Simulation summary

1. NaGaI4 in I-4: r2SCAN+rVV10 total magnetic moment per formula unit 0.00 μB